formula	space group	theory	frequency of the lowest Γ-point optical mode (negative values denote imaginary frequencies) [cm-1]
Mg2HgZn5Se8	P3m1	PET-OMat-S+D3(BJ) (machine-learned potential)	15.72